Simulation summary

tetragonal ordered Sc2PSe0.5S0.5 (I-4m2, tetragonal) | r²SCAN | volume of the conventional unit cell (16 atoms) 302.7 Å³
tetragonal Ba3Fe2F10 (I4/mmm, tetragonal) | r²SCAN | volume of the conventional unit cell (30 atoms) 467.4 Å³
monoclinic ordered MgGeP1.5As0.5 (Pm, monoclinic) | r²SCAN | volume of the conventional unit cell 366.6 Å³ | number of atoms in the cell 16
hexagonal Sr2NiAl2Ga (P-6m2, hexagonal) | OFR2 | volume of the conventional unit cell (6 atoms) 147.8 Å³
Ba3OsRu2Rh3P6 (F222) | PET-MAD-S 1.6 (machine-learned potential) | volume of the conventional unit cell 1204 Å³ | number of atoms in the cell 60
rhombohedral Ru2Te3 (R-3, rhombohedral) | BEEF-vdW | volume of the conventional unit cell (hexagonal axes) 703.2 Å³ | number of formula units Z 6
monoclinic AgCo2Cu2Al5 (C2/m, monoclinic) | GGA-PBEsol | volume of the conventional unit cell (20 atoms) 274.4 Å³
monoclinic Cu3TiTa3O11 (C2, monoclinic) | r²SCAN | volume of the conventional unit cell 828.7 Å³ | number of atoms in the cell 72
hexagonal GaZr (P-6m2, hexagonal) | GGA-PBE | volume of the conventional unit cell (Z = 1) 40.11 Å³ | volume per atom 20.05 Å³
hexagonal YScAl (P63/mmc, hexagonal) | r²SCAN | volume of the conventional unit cell 144.5 Å³ | number of formula units Z 2
monoclinic Sn3TeSe2 (P21/c, monoclinic) | r2SCAN+rVV10 | volume of the conventional unit cell 697.4 Å³ | number of atoms in the cell 24
InGa3PSb3 (P3m1) | GAM | volume of the conventional unit cell (8 atoms) 243.8 Å³
triclinic Li2Sr2W3O12 (P1, triclinic) | HSE06 | volume of the conventional unit cell (19 atoms) 284.6 Å³ | volume per atom 14.98 Å³
trigonal ordered MoS1.25Se0.75 (P3m1, trigonal) | GFN1-xTB (tight binding) (remark: doubtful: it relaxed to a cell whose proportions differ from the given one's by over 8%) | volume of the conventional unit cell 224.8 Å³ | number of atoms in the cell 12
Cr (Im-3m) | MEAM (force field) | volume of the conventional unit cell (2 atoms) 23.91 Å³
MgGa2As2Se2S2 (P-3m1) | optB86b-vdW | volume of the conventional unit cell (Z = 1) 209.3 Å³ | volume per atom 23.26 Å³
trigonal ZnCd2STe2 (P3m1, trigonal) | GGA-PBEsol | volume of the conventional unit cell 173.8 Å³ | number of formula units Z 1
rhombohedral ordered Sn0.25Si0.75 (R-3m, rhombohedral) | LDA | volume of the conventional unit cell (hexagonal axes, 12 atoms) 290.1 Å³
orthorhombic Hf3ZrN2 (Amm2, orthorhombic) | SevenNet-l3i5 (machine-learned potential) | volume of the conventional unit cell 189.1 Å³ | number of formula units Z 2
rhombohedral Ti2Nb3N5 (R-3m, rhombohedral) | r²SCAN | volume of the conventional unit cell (hexagonal axes, Z = 3) 306.9 Å³
triclinic CaAgAuSiTe3Se (P1, triclinic) | r²SCAN | volume of the conventional unit cell (8 atoms) 241.4 Å³
triclinic Cr2Hf2VReO16 (P-1, triclinic) | r2SCAN+rVV10 | volume of the conventional unit cell (Z = 2) 694.3 Å³
trigonal VMo2Si3C6 (P3m1, trigonal) | GGA-PBEsol | volume of the conventional unit cell 134.5 Å³ | number of formula units Z 1
monoclinic KCa3GaAl2Ge3O14 (Cm, monoclinic) | r2SCAN+rVV10 | volume of the conventional unit cell (Z = 2) 643.7 Å³
orthorhombic HfSnS4 (Pmc21, orthorhombic) | rVV10 | volume of the conventional unit cell (12 atoms) 281.9 Å³ | volume per atom 23.49 Å³
2H-WS2 (P63/mmc) | optB88-vdW | volume of the conventional unit cell (Z = 2) 109.9 Å³
hexagonal ScP2 (P6/mmm, hexagonal) | r²SCAN | volume of the conventional unit cell 49.98 Å³ | number of atoms in the cell 3 | volume per atom 16.66 Å³
CaLa2HfO6 (P21/c) | r²SCAN | volume of the conventional unit cell 289.0 Å³ | number of atoms in the cell 20
trigonal Ag2CuBi3 (P3m1, trigonal) | r²SCAN | volume of the conventional unit cell 146.6 Å³ | number of formula units Z 1
monoclinic Sn3S2Se4 (C2/m, monoclinic) | r2SCAN+D3(BJ) | volume of the conventional unit cell (18 atoms) 454.9 Å³
rhombohedral HfTa2VC3 (R3m, rhombohedral) | BEEF-vdW | volume of the conventional unit cell (hexagonal axes) 257.8 Å³ | number of formula units Z 3 | volume per atom 12.28 Å³
rhombohedral Ti2SiN (R-3m, rhombohedral) | r2SCAN+SOC | volume of the conventional unit cell (hexagonal axes, Z = 3) 150.1 Å³